DFT results

We ran r2SCAN meta-GGA on intermetallic YSc$_3$Ni$_2$ (Pmc2$_1$) and found that its electrons per atom (filled shells, Y 4d) is 2.3, its band centre from the Fermi level (filled shells, Y 4d) is -1.74 eV, its electrons per atom (filled shells, Sc 3d) is 1.8, its band centre from the Fermi level (filled shells, Sc 3d) is -1.46 eV, its electrons per atom (filled shells, Ni 3d) is 8.9 and its band centre from the Fermi level (filled shells, Ni 3d) is -2.14 eV.
We ran r2SCAN meta-GGA on Ba2Ag6SnPb (Amm2) and found that its mean distance from Pb to its 5 nearest neighbours is 2.868 Å.
We ran r2SCAN meta-GGA on intermetallic WMoCr (I4mm) and found that its interband ε2 (0.5 eV) is 143, its interband ε2 (0.75 eV) is 88, its interband ε2 (1 eV) is 47, its interband ε2 (1.25 eV) is 34, its interband ε2 (1.5 eV) is 30 and its interband ε2 (2 eV) is 31.
We ran r²SCAN+rVV10 on VN (100) [Fm$\bar{3}$m]/PbS (100) [Fm$\bar{3}$m] (remark: this method failed a lab check: work of separation) and found that its work of separation is 0.909 J/m².
When AgNb$_4$S$_8$ (silver niobium sulfide) (R3m) is calculated with r²SCAN+rVV10, the field gradient Vzz (Ag) is -11.2 ×10²¹ V/m² and the field gradient's asymmetry (Ag) is 0.00.
When MgCoSnF$_6$ (magnesium cobalt tin fluoride) (P312) is calculated with r²SCAN+U, the formation energy is -2.81 eV/atom.
When the point defect Hg$_{Ag}$ (site 1 of 2) in Ag$_3$BiSe$_4$ (silver bismuth selenide) (I$\bar{4}$2m) (1 out of 12) is calculated with DFT (PBEsol), the density of states within about 0.4 eV of the Fermi level is 0.542 states/eV per atom.
We ran DFT (PBEsol) on Ca2Zn2SiAl (P-6m2) and found that its lowest optical phonon at the zone centre (negative if imaginary) is -53.85 cm⁻¹.
When magnesium nitride (R$\bar{3}$c) (uniaxially strained by +1% along [0001], zero transverse strain) is calculated with r2SCAN meta-GGA, the mean distance to the nearest neighbour is 2.092 Å, the shortest distance from Mg to its first shell of neighbours is 2.092 Å and the longest distance from Mg to its first shell of neighbours is 2.203 Å.
When the In2Se3-up/BiI$_3$ vdW heterojunction is calculated with r²SCAN+rVV10, the binding energy is 10.63 meV/Å², the spacing is 3.594 Å and the interface dipole is 0.091 eV.
We ran r2SCAN meta-GGA on the (001) surface plane of intermetallic Mg$_4$RhPd (P4/mmm) (terminated by Mg over Rh) and found that its work function is 3.11 eV.
We ran r²SCAN+rVV10 on C15H17ClN2O (P-1) and found that its elastic constant (C44) is 12.2 GPa, its elastic constant (C55) is 3.1 GPa, its elastic constant (C66) is 1.2 GPa, its elastic constant (C14) is -1.5 GPa, its elastic constant (C15) is -1.5 GPa and its elastic constant (C16) is -0.5 GPa.